1. Sr7CuSn8O24 (space group P4mm): r2SCANh (remark: the magnetic order is undecided) total magnetic moment 1.00 μB/formula unit
2. ZrMnFeSi2 (space group I-4m2): r²SCAN total magnetic moment 4.84 μB/formula unit
3. Ta3V3SiGe2 (space group P-62m): mBEEF (remark: another spin order may be lower) total magnetic moment 3.81 μB/formula unit
4. Pr3SmPd2Sn2O14 (space group Pmm2): r²SCAN (remark: 4f moments left out) total magnetic moment 0.00 μB/formula unit
5. Y2PtO5 (space group C2/c): r²SCAN total magnetic moment 0.00 μB/formula unit
6. ScPdSi (space group Pnma): r²SCAN total magnetic moment 0.00 μB/formula unit
7. GaTi5Se8 (space group P1): r²SCAN total magnetic moment 4.01 μB/formula unit
8. rock-salt KBr (space group Fm-3m): r2SCAN0 total magnetic moment 0.00 μB/formula unit
9. Mn2CoIn (space group P4mm): r²SCAN (remark: doubtful: a reported test of magnetic order or of stability may not show what is said of it; another spin order may be lower) total magnetic moment 8.73 μB/formula unit
10. CsErO2 (space group R-3m): r2SCAN+SOC (remark: another spin order may be lower) total magnetic moment 2.95 μB/formula unit
11. Sr2CrMoO6 (space group I4/m): r2SCAN+U total magnetic moment 0.00 μB/formula unit
12. Li5PSe (space group R3m): r²SCAN total magnetic moment 0.00 μB/formula unit
13. L21 Ru2VGe: PBE0 (remark: in its own antiferromagnetic order) total magnetic moment 0.00 μB/formula unit
14. TlBiS2 (space group R-3m): r²SCAN total magnetic moment 0.00 μB/formula unit
15. Nd2MoTe4O14 (space group P-1): r²SCAN (remark: 4f moments left out) total magnetic moment 0.00 μB/formula unit
16. Na2Pt (space group Pn-3m): r2SCAN+rVV10 total magnetic moment 0.00 μB/formula unit
17. BaSrOSe (space group P4/nmm): r²SCAN total magnetic moment 0.00 μB/formula unit
18. FeTa2S6 (space group P-3): r²SCAN total magnetic moment 0.00 μB/formula unit
19. ArCsZnCl3 (space group P-1): r²SCAN total magnetic moment 0.00 μB/formula unit
20. Ti3Ag5 (space group Amm2): GGA-PBEsol (remark: another spin order may be lower) total magnetic moment 2.26 μB/formula unit
21. MnRu2Al (space group R-3m): LDA total magnetic moment 0.00 μB/formula unit
22. CsPF6 (space group R-3m): r2SCAN0 total magnetic moment 0.00 μB/formula unit
23. BeNiAl4O8 (space group Cmc2_1): r2SCAN+U total magnetic moment 0.00 μB/formula unit
24. YFeN2 (space group Pnma): r²SCAN total magnetic moment 0.00 μB/formula unit
25. B20 FeGe (space group P2_13): r2SCAN0 (remark: in its own antiferromagnetic order) total magnetic moment 0.00 μB/formula unit
26. NbGe (space group Pnma): GGA-PBEsol total magnetic moment 0.00 μB/formula unit
27. ZrSn2O6 (space group P-31m): r²SCAN total magnetic moment 0.00 μB/formula unit
28. TlLuMg3S5 (space group R3m): r2SCAN+rVV10 total magnetic moment 0.00 μB/formula unit
29. Ba2LaBiO6 (space group I4/m): HSE06 total magnetic moment 0.00 μB/formula unit
30. K2MnSe2 (space group Ibam): r²SCAN total magnetic moment 0.00 μB/formula unit
31. Sc2IrPt4AlB2 (space group P4/mbm): r²SCAN total magnetic moment 0.00 μB/formula unit
32. BaMgTe2 (space group Pnma): r²SCAN total magnetic moment 0.00 μB/formula unit